Simulation summary

crystal	space group	functional	result
monoclinic GeSi$_{3}$O$_{8}$	C2	DFT-PBE	conventional cell volume (24 atoms) 333.0 Å³
tetragonal Al$_{2}$GaInN$_{4}$	I$\bar{4}$2m	DFT-PBEsol	conventional cell volume (16 atoms) 188.8 Å³; volume per atom 11.80 Å³
trigonal CdPb$_{2}$Se$_{2}$Te	P$\bar{3}$m1	DFT-r2SCAN	conventional cell volume (6 atoms) 172.9 Å³
rhombohedral In$_{3}$ScZn$_{2}$O$_{8}$	R$\bar{3}$m	MACE-MPA-0 (machine-learned potential)	conventional cell volume (hexagonal axes) 545.9 Å³; number of atoms in the cell 42
Rh7Ag	Fm-3m	BEEF-vdW	conventional cell volume (Z = 4) 471.0 Å³
tetragonal ZnCuFeMo	P4mm	DFT-PBEsol	conventional cell volume 51.41 Å³; number of formula units Z 1
tetragonal ZnBaPF	P4/nmm	LAK	conventional cell volume (8 atoms) 167.6 Å³; volume per atom 20.95 Å³
hexagonal vanadium disilicide	-	rVV10	conventional cell volume 115.7 Å³; number of formula units Z 3
CrZrAs2	P-3m1	DFT-PBEsol	conventional cell volume 71.22 Å³; number of atoms in the cell 4
tetragonal PtFe$_{8}$	I4/mmm	EAM (force field)	conventional cell volume (18 atoms) 208.8 Å³
cubic Zn$_{2}$Y	Fd$\bar{3}$m	DFT-PBEsol	conventional cell volume 439.0 Å³; number of formula units Z 8
A15 Nb3Al	Pm-3n	DFT-r2SCAN	conventional cell volume (8 atoms) 139.0 Å³